First-principles data

tetragonal V5W2Cr in No. 139 was studied in DFT (r2SCAN), where its density of states at the Fermi level with spin-orbit coupling equals 1.02 per eV per atom and its binding energy per atom relative to free atoms (SOC included) equals 5.23 eV atom⁻¹.

Within DFT (r2SCAN), Mg3In2Sn4 in C2/m is found to have an orbital-resolved DOS at EF for In 5s (eV⁻¹ per In atom) of 0.15, an orbital-resolved DOS at EF for In 5p (eV⁻¹ per In atom) of 0.35, an orbital-resolved DOS at EF for Sn 5s (eV⁻¹ per Sn atom) of 0.084 and an orbital-resolved DOS at EF for Sn 5p (eV⁻¹ per Sn atom) of 0.44.

tetragonal Hf3ZrO8 in No. 115 was studied in PBE0-1/3, where its calculated Eg equals 7.62 eV.

cubic PdIn in No. 221 was studied in vdW-DF-cx, where its cell volume per atom equals 17.5 Å³ per atom.

Within r2SCAN+rVV10, Ba3P2S8 in P-3m1 is found to have a formation energy of -1.51 eV atom⁻¹.

tetragonal TaMoCo5Ru in No. 123 was studied in DFT (r2SCAN), where its cell volume per atom equals 12.0 Å³ per atom.

tetragonal Y2Pt3GaSi4 in No. 115 was studied in DFT (r2SCAN), where its Bader partial charge averaged over Y sites equals 1.78 e, its Bader partial charge averaged over Pt sites equals -2.13 e, its Bader partial charge averaged over Ga sites equals 0.13 e and its Bader partial charge averaged over Si sites equals 0.68 e.

Within r2SCAN+rVV10, C8H20Br2N2 in P21/c is found to have a hull distance of 132 meV atom⁻¹, a cohesive energy per atom of 3.99 eV atom⁻¹ and a mass per unit volume of 1.87 g/cm³.

Within DFT (r2SCAN), tetragonal Ba3Mg in No. 123 is found to have an ε″ (interband, 3 eV) of 5.5 and an ε″ (interband, 5 eV) of 1.7.

O in place of As at the interface of Al0.25Ga0.75As on GaAs(001) (1.56×10¹⁴ per cm²) was studied in DFT (r2SCAN), where its energy difference ΔE (As site in the bulk-like region of GaAs minus main interfacial site) equals 0.53 eV, its energy with respect to the principal interfacial site when replacing As in the eighth atomic plane of GaAs equals 0.53 eV, its relative energy E_rel at the arsenic site in the 4th atomic plane of GaAs (main interface site as reference) equals 0.54 eV, its ΔE (substituting for As in GaAs atomic layer 2, relative to the main interface site) equals 0.54 eV, its E(As site, 1st atomic layer of Al0.25Ga0.75As) − E(main interface site) equals 0.00 eV and its energy difference ΔE (As site in the bulk-like region of Al0.25Ga0.75As minus main interfacial site) equals 0.01 eV.

Within DFT (r2SCAN), rhombohedral Ho3ScO6 in No. 148 is found to have a mean on-site force constant Φii of Ho of 271 N/m, a mean on-site force constant Φii of Sc of 260 N/m and a mean on-site force constant Φii of O of 181 N/m.

Within hybrid DFT (HSE06), mobile holes (h⁺) in hexagonal DyCuPb in No. 186 is found to have an absolute Seebeck coefficient S(T = 900 K) at doping level N = 1e+18 cm⁻³ of -26 μV/K, an absolute Seebeck coefficient S(T = 900 K) at doping level N = 1e+19 cm⁻³ of -26 μV/K, an absolute Seebeck coefficient S(T = 900 K) at doping level N = 1e+20 cm⁻³ of -25 μV/K and an absolute Seebeck coefficient S(T = 900 K) at doping level N = 1e+21 cm⁻³ of 8 μV/K.